Computed values

Ba3IrN3 (space group P63/m) / DFT (r2SCAN) / Fermi-level DOS including spin-orbit effects 0.33 per eV per atom
luzonite Ga3AlAs4(310) / r²SCAN+rVV10 (remark: perhaps lowered by a distortion) / specific surface energy 1.12 J m⁻²
ilmenite-type magnesium metastannate (space group R-3) / r²SCAN shifted to the HSE06 gap / direct absorption onset at α = 1 μm⁻¹ 4.74 eV / computed excess of the optical onset over the energy gap 0.22 eV / direct absorption onset at α = 10 μm⁻¹ 5.31 eV / linear absorption coefficient (direct transitions, 589 nm) 0.00 per μm / theoretical maximum power conversion efficiency of a 0.5 μm thick solar cell from direct absorption 0.0 %
BaCa2S3 (space group P-3m1), hole carriers / HSE06 + SOC / Seebeck coefficient α for a doping density of 1e+18/cm³ at 300 K 478 uV/K / Seebeck coefficient α for a doping density of 1e+19/cm³ at 300 K 288 uV/K / Seebeck coefficient α for a doping density of 1e+20/cm³ at 300 K 142 uV/K